Computed values

orthorhombic CuAuS (space group Cmcm) was studied in r2SCAN, where its elastic constant (C11) equals 135 GPa, its elastic constant (C12) equals 54.7 GPa, its elastic constant (C13) equals 42.5 GPa, its elastic constant (C22) equals 85.1 GPa, its elastic constant (C23) equals 68.4 GPa and its elastic constant (C33) equals 77.3 GPa. CdGeAsP (space group Cc) was studied in r2SCAN, where its elastic constant (C46) equals -0.3 GPa. Within r2SCAN, monoclinic Ca<sub>3</sub>Cu<sub>2</sub>Ge<sub>4</sub> (space group C2/m) is found to have an elastic constant (C44) of 43.5 GPa, an elastic constant (C55) of 32.3 GPa, an elastic constant (C66) of 58.9 GPa, an elastic constant (C15) of -0.7 GPa, an elastic constant (C25) of 0.1 GPa and an elastic constant (C35) of -5.6 GPa. Within r2SCAN, monoclinic In<sub>6</sub>Ga<sub>2</sub>Sn (space group C2/m) (remark: elastically unstable) is found to have an elastic constant (C11) of 43.4 GPa, an elastic constant (C12) of 33.3 GPa, an elastic constant (C13) of 41.4 GPa, an elastic constant (C22) of 45.1 GPa, an elastic constant (C23) of 41.9 GPa and an elastic constant (C33) of 58.5 GPa. Within r2SCAN, monoclinic LaY<sub>7</sub>O<sub>12</sub> (space group C2/c) is found to have an elastic constant (C44) of 73.6 GPa, an elastic constant (C55) of 50.9 GPa, an elastic constant (C66) of 69.0 GPa, an elastic constant (C15) of 0.0 GPa, an elastic constant (C25) of -0.1 GPa and an elastic constant (C35) of 0.4 GPa. Within r2SCAN, tetragonal Ag<sub>6</sub>SiO<sub>4</sub>(SO<sub>4</sub>) (space group I4<sub>1</sub>/amd) is found to have an elastic constant (C11) of 104 GPa, an elastic constant (C12) of 71.9 GPa, an elastic constant (C13) of 75.8 GPa, an elastic constant (C33) of 120 GPa, an elastic constant (C44) of 29.9 GPa and an elastic constant (C66) of 25.9 GPa. monoclinic BaCrTeO<sub>6</sub> (space group C2) was studied in r2SCAN, where its elastic constant (C11) equals 225 GPa, its elastic constant (C12) equals 97.6 GPa, its elastic constant (C13) equals 53.4 GPa, its elastic constant (C22) equals 211 GPa, its elastic constant (C23) equals 50.6 GPa and its elastic constant (C33) equals 117 GPa. Within r2SCAN+rVV10 and r2SCAN, monoclinic AuBrF<sub>6</sub> (space group P2<sub>1</sub>) is found to have an elastic constant (C46) of 3.1 GPa. orthorhombic SmPdAl (space group Pnma) was studied in r2SCAN, where its elastic constant (C44) equals 54.6 GPa, its elastic constant (C55) equals 25.1 GPa and its elastic constant (C66) equals 28.5 GPa. Within r2SCAN+U, monoclinic Ca<sub>2</sub>CrMoO<sub>6</sub> (space group P2<sub>1</sub>/c) is found to have an elastic constant (C11) of 285 GPa, an elastic constant (C12) of 150 GPa, an elastic constant (C13) of 111 GPa, an elastic constant (C22) of 289 GPa, an elastic constant (C23) of 107 GPa and an elastic constant (C33) of 329 GPa. Within r2SCAN+rVV10, orthorhombic Ta<sub>4</sub>BTe<sub>8</sub> (space group Pbam) is found to have an elastic constant (C44) of 41.9 GPa, an elastic constant (C55) of 20.8 GPa and an elastic constant (C66) of 40.7 GPa. tetragonal Ti<sub>5</sub>WIn<sub>2</sub> (space group I4/mmm) was studied in r2SCAN, where its elastic constant (C11) equals 228 GPa, its elastic constant (C12) equals 70.2 GPa, its elastic constant (C13) equals 95.0 GPa, its elastic constant (C33) equals 174 GPa, its elastic constant (C44) equals 71.1 GPa and its elastic constant (C66) equals 48.2 GPa. Cu3SnSeS3 (space group Cm) was studied in r2SCAN, where its elastic constant (C46) equals 0.1 GPa. orthorhombic DyCd<sub>3</sub> (space group Cmcm) was studied in r2SCAN, where its elastic constant (C44) equals 29.1 GPa, its elastic constant (C55) equals 44.1 GPa and its elastic constant (C66) equals 25.7 GPa. rhombohedral Ba<sub>6</sub>RhAu<sub>2</sub>S (space group R3) was studied in r2SCAN, where its elastic constant (C15) equals -0.5 GPa. Within r2SCAN, MgRu2O6 (space group P-31m) is found to have an elastic constant (C11) of 245 GPa, an elastic constant (C12) of 93.3 GPa, an elastic constant (C13) of 86.6 GPa, an elastic constant (C33) of 153 GPa, an elastic constant (C44) of 65.8 GPa and an elastic constant (C15) of -10.8 GPa. Within r2SCAN, Ba2Cu2HfS5 (space group C2/m) is found to have an elastic constant (C46) of 6.6 GPa. triclinic Ba<sub>3</sub>Ti<sub>3</sub>O<sub>8</sub> (space group P-1) was studied in r2SCAN+U, where its elastic constant (C45) equals 1.0 GPa, its elastic constant (C46) equals -1.3 GPa and its elastic constant (C56) equals -3.0 GPa. tetragonal CuMg<sub>30</sub>AlO<sub>32</sub> (space group P4/mmm) was studied in r2SCAN, where its elastic constant (C11) equals 299 GPa, its elastic constant (C12) equals 109 GPa, its elastic constant (C13) equals 98.3 GPa, its elastic constant (C33) equals 301 GPa, its elastic constant (C44) equals 150 GPa and its elastic constant (C66) equals 152 GPa. Within r2SCAN+U, triclinic nickel(II) niobate (NiNb<sub>2</sub>O<sub>6</sub>) (space group P-1) is found to have an elastic constant (C45) of -1.7 GPa, an elastic constant (C46) of 1.2 GPa and an elastic constant (C56) of -1.8 GPa. Ni2InSn (space group Pmm2) was studied in r2SCAN, where its elastic constant (C44) equals 42.9 GPa, its elastic constant (C55) equals 52.0 GPa and its elastic constant (C66) equals 52.1 GPa. orthorhombic TiPdPt (space group Pnma) was studied in r2SCAN, where its elastic constant (C44) equals 42.5 GPa, its elastic constant (C55) equals 47.0 GPa and its elastic constant (C66) equals 70.0 GPa. Within r2SCAN, rhombohedral Mg<sub>3</sub>Ni<sub>2</sub>Sn<sub>2</sub> (space group R-3m) is found to have an elastic constant (C11) of 151 GPa, an elastic constant (C12) of 92.6 GPa, an elastic constant (C13) of 45.8 GPa, an elastic constant (C33) of 83.1 GPa, an elastic constant (C44) of 30.8 GPa and an elastic constant (C14) of -9.3 GPa. Within r2SCAN, M'-type ytterbium orthotantalate is found to have an elastic constant (C46) of -1.4 GPa. orthorhombic BaAgInGa<sub>2</sub> (space group Imm2) was studied in r2SCAN, where its elastic constant (C11) equals 88.6 GPa, its elastic constant (C12) equals 22.7 GPa, its elastic constant (C13) equals 39.4 GPa, its elastic constant (C22) equals 80.9 GPa, its elastic constant (C23) equals 45.5 GPa and its elastic constant (C33) equals 82.9 GPa. Within r2SCAN+U+rVV10, triclinic KTiBr<sub>3</sub> (space group P1) is found to have an elastic constant (C45) of 0.0 GPa, an elastic constant (C46) of 0.0 GPa and an elastic constant (C56) of 0.0 GPa. rhombohedral SmAu3Al7 (space group R-3c, #167) was studied in r2SCAN, where its elastic constant (C11) equals 186 GPa, its elastic constant (C12) equals 73.8 GPa, its elastic constant (C13) equals 62.2 GPa, its elastic constant (C33) equals 247 GPa, its elastic constant (C44) equals 83.8 GPa and its elastic constant (C14) equals -1.8 GPa. Within r2SCAN, rhombohedral Sc<sub>4</sub>MgPdGa<sub>2</sub> (space group R-3m) is found to have an elastic constant (C11) of 148 GPa, an elastic constant (C12) of 58.6 GPa, an elastic constant (C13) of 40.7 GPa, an elastic constant (C33) of 170 GPa, an elastic constant (C44) of 38.0 GPa and an elastic constant (C14) of -10.8 GPa. monoclinic IrPdZn<sub>4</sub> (space group C2/m) was studied in r2SCAN, where its elastic constant (C44) equals 70.4 GPa, its elastic constant (C55) equals 49.9 GPa, its elastic constant (C66) equals 38.8 GPa, its elastic constant (C15) equals -10.1 GPa, its elastic constant (C25) equals -12.0 GPa and its elastic constant (C35) equals 32.7 GPa. Within r2SCAN, triclinic VTe<sub>4</sub>O<sub>12</sub> (space group P1) is found to have an elastic constant (C24) of 2.2 GPa, an elastic constant (C25) of 10.4 GPa, an elastic constant (C26) of -27.1 GPa, an elastic constant (C34) of -16.6 GPa, an elastic constant (C35) of -16.6 GPa and an elastic constant (C36) of 8.6 GPa. triclinic MgFe<sub>2</sub>SbO<sub>6</sub> (space group P1) was studied in r2SCAN+U, where its elastic constant (C11) equals 286 GPa, its elastic constant (C12) equals 144 GPa, its elastic constant (C13) equals 115 GPa, its elastic constant (C22) equals 283 GPa, its elastic constant (C23) equals 105 GPa and its elastic constant (C33) equals 271 GPa. Within r2SCAN, Sr2BiAuO6 (space group C2/m) is found to have an elastic constant (C44) of 66.7 GPa, an elastic constant (C55) of 17.5 GPa, an elastic constant (C66) of 18.7 GPa, an elastic constant (C15) of -1.1 GPa, an elastic constant (C25) of 6.1 GPa and an elastic constant (C35) of 28.7 GPa.